KAuH2 (space group R-3m) / r²SCAN / formation energy -0.28 eV per atom